Zr₄Sb₂AsP (P-3m1, No. 164) | DFT-r2SCAN | elastic constant C11 173 GPa | elastic constant C12 76.3 GPa | elastic constant C13 90.0 GPa | elastic constant C33 196 GPa | elastic constant C44 109 GPa | elastic constant C14 -3.5 GPa
Fe₂NbBr₈ (C2/m, No. 12) | r2SCAN+U+rVV10 shifted to the HSE06 gap | long-wavelength limit of the optical refractive index n_∞ 2.16 | clamped-ion dielectric permittivity ε(∞) 4.68 | refractive index at 589 nm 2.44 | birefringence Δn at long wavelengths 0.307 | Δn at 589 nm 0.733 | threshold energy for direct absorption of 1 per micrometer 1.62 eV
YAl₇N₈ (Cm, No. 8), 300 K | DFT-r2SCAN | median MFP of heat-carrying phonons 120 nm | median group velocity v_g of the heat carriers 4.6 km s⁻¹ | κ-weighted median phonon relaxation time 27 ps
WC(10-11) [P-6m2]/Ir₂Si(001) [Pnma] | r2SCAN+rVV10 | work of separation 4.72 J m-2 | minimum interfacial distance 2.14 Å | Φ(WC) − Φ(Ir₂Si) -0.92 eV
colquiriite lithium calcium aluminium fluoride, 300 K | DFT-r2SCAN | cubic-to-harmonic force ratio in percent at classical thermal displacements 17 | percentage share of four-phonon interactions in the scattering of heat-conducting phonons 7 | percentage of lattice thermal conductivity from wave-like tunnelling 14
Ba₃Nb₂O₈ (R-3, No. 148) | DFT-HSE06 | computed band gap 6.17 eV
NdDy2In3Se6 (C2/m) | r2SCAN+rVV10 | out-of-plane hole effective mass (⊥ ab) 0.13 m₀ | m_h* along a 0.36 m₀ | b-axis hole mass m_h,b 0.36 m₀
Y₁₀CoAl₃ (P6₃/mmc, No. 194) | DFT-r2SCAN | formation energy -0.24 eV per atom
Sc₄PAsBiSb (P2/m, No. 10) | DFT-PBEsol | polycrystalline P-wave velocity 4.853 km s⁻¹ | transverse elastic wave velocity in the polycrystal 2.663 km s⁻¹ | Debye temperature derived from elastic moduli 316.0 K
LaCu₁₃ (Fm-3c, No. 226) | DFT-r2SCAN | computed band gap 0.00 eV
InGa₆PN₃Sb₃ (Cm, No. 8) | DFT-PBEsol | electronic DOS in a window of about ±0.4 eV centered on the Fermi energy 0.242 states/eV per atom
GaCl₂ (digallium tetrachloride) (Pnna, No. 52) | r2SCAN+rVV10 | m_h* (∥ c) 1.3 m₀ | m_h* along a 3.9 m₀ | b-axis hole mass m_h,b 12 m₀
In₂AlAs₃ (I-4m2, No. 119) | r2SCAN+rVV10 with HSE06 band edges | p-type pinning energy E_pin(p) − E_VBM -0.50 eV | n-type doping limit (E_CBM − E_F) -0.67 eV
Zr₄SbAsP₂ (P-6m2, No. 187) | DFT-r2SCAN | volume-normalised absorption cross-section of a small spherical particle in water over 400–700 nm 14 μm²/μm³ | volume-normalised absorption cross-section of a small spherical particle in water over 700–1350 nm 5.7 μm²/μm³
CdHg₂S₂Se (R3m, No. 160) | Stillinger-Weber (force field) | G_VRH 26.63 GPa | Hill Young's modulus E_H 69.90 GPa | C11 101.0 GPa | C12 45.86 GPa | C13 40.76 GPa | C33 102.7 GPa
ScHf₂Zn (I4/mmm, No. 139) | DFT-r2SCAN | product of resistivity and electron mean free path along the least favourable axis 41.5 ×10⁻¹⁶ Ω m² | degree of spin polarization of the current -6 %
a-Ge₃₀As₂₈Si₁₂Se₃₀ | r2SCAN+rVV10 (remark: a learned potential made the glass; this method failed its lab check; its conductivities tend to be low) | Allen-Feldman thermal conductivity at 100 K 0.174 W/m·K | Allen-Feldman thermal conductivity at 150 K 0.187 W/m·K | Allen-Feldman thermal conductivity at 200 K 0.193 W/m·K | Allen-Feldman thermal conductivity at 250 K 0.196 W/m·K | Allen-Feldman thermal conductivity at 400 K 0.199 W/m·K | Allen-Feldman thermal conductivity at 500 K 0.200 W/m·K
V5FeRu4 (P4/mmm) | DFT-r2SCAN | volume-normalised absorption cross-section of a small spherical particle in water over 400–700 nm 7.4 μm²/μm³ | volume-normalised absorption cross-section of a small spherical particle in water over 700–1350 nm 4.3 μm²/μm³
Ba₆Zn₇F₂₆ (C2/m, No. 12) | DFT-r2SCAN | volumetric mass density 5.36 g cm⁻³
Mo3Te4 (R-3) | DFT-r2SCAN | vibrational free energy at 50 K 26 meV per atom | vibrational free energy at 100 K 21 meV per atom | vibrational free energy at 200 K -1 meV per atom | vibrational free energy at 298 K -35 meV per atom | vibrational free energy at 600 K -182 meV per atom | vibrational free energy at 1000 K -436 meV per atom
WRu₂ (P-1, No. 2) | DFT-r2SCAN | V/N 14.5 Å³/atom
Pt₅S₂Se₆Te₂ (Cm, No. 8) | GFN1-xTB (tight binding) | electronic DOS in a window of about ±0.4 eV centered on the Fermi energy 0.304 states/eV per atom
Sr5LaAg6 (Immm) | DFT-r2SCAN | lightness in the CIE L*a*b* color space 69 | a* 6 | CIELAB b* -6 | CIELAB chroma C* 8
Cu₄SiP₈ (I4₁/a, No. 88), 300 K | DFT-r2SCAN | phonon thermal conductivity (κ_ph) 1.1 W/m·K | k_L (no isotope scattering) 1.1 W/m·K | κ_lat (grain size 100 nm) 0.83 W/m·K | lattice thermal diffusivity 0.52 mm²/s | volumetric heat capacity at constant volume 2.18 MJ/(m³ K) | heat-capacity-weighted anharmonic phonon linewidth as a percentage of frequency 4.1
La₂WO₆ (P2₁2₁2₁, No. 19) | DFT-r2SCAN | ⟨q_Bader⟩(La) 2.22 e | ⟨q_Bader⟩(W) 3.10 e | ⟨q_Bader⟩(O) -1.26 e
hexagonal lanthanum sesquioxide (P-3m1, No. 164), N-for-O substitution paired with a Zr-for-La substitution | PBE0 (remark: the host may rearrange around N_O–Zr_La(+5); N_O–Zr_La(+5) may not be converged) | metastable E(4+/5+) - E_VBM 2.02 eV
NaZnP (P4/nmm) | r2SCAN with HSE06 band edges | p-type pinning energy E_pin(p) − E_VBM -0.61 eV | n-type doping limit (E_CBM − E_F) 0.46 eV
CeSe₂I₂ (C2/m, No. 12) | r2SCAN+rVV10 | Se–Se nearest-neighbor distance 2.32 Å | shortest Ce–Se bond length 2.93 Å | shortest Ce–I bond length 3.11 Å
Rb₃W₂Cl₉ (P6₃/mmc, No. 194), 300 K | r2SCAN+U+rVV10 | frequency ω at which the normalized cumulative κ_L reaches 50% 24 cm^-1 | frequency ω at which the normalized cumulative κ_L reaches 90% 60 cm^-1
AgCoInF6 (P-31c) | r2SCAN+U | G-modulus 14.9 GPa | Young's modulus (Y) 40.8 GPa | negative ratio of transverse to axial strain 0.37 | volumetric mass density 4.97 g cm⁻³ | bulk modulus of elasticity 40.8 GPa | universal anisotropy 1.5
Na₃Cd₂USe₆ (C2/m, No. 12) | r2SCAN+rVV10 | V/N 24.1 Å³/atom
SnBi (Imm2, No. 44) | r2SCAN+rVV10 | computed band gap 0.00 eV